DFT results

Cmcm Pd3S(001) on F-43m GaP(110) by r²SCAN+rVV10 with HSE06 band edges (remark: this method failed a lab check: a barrier's change between two metals on one substrate) → n-type SBH 1.44 eV, p-type SBH 0.770 eV
Np2Be4AlSi3 in P-4m2 by r2SCAN → absorptive part of the interband relative permittivity at 3 eV 17, absorptive part of the interband relative permittivity at 5 eV 12